- Cd$_{3}$SSe$_{2}$ in Cmc2$_{1}$, #36, cell parameters taken from Hg$_{3}$SSe$_{2}$: HISS calculated band gap 2.16 eV